Computed values

CaGe4O9 in C2, Ca on Ge's site, site 4c at 0.22 0.29 0.32 by DFT-HSE06 → transition level ε(+2/+1) measured from the VBM 1.00 eV, transition level ε(+2/+1) measured down from the CBM 4.16 eV, transition level ε(+1/-1) measured from the VBM 1.76 eV, transition level ε(+1/-1) measured down from the CBM 3.41 eV, transition level ε(-1/-2) measured from the VBM 1.91 eV, transition level ε(-1/-2) measured down from the CBM 3.26 eV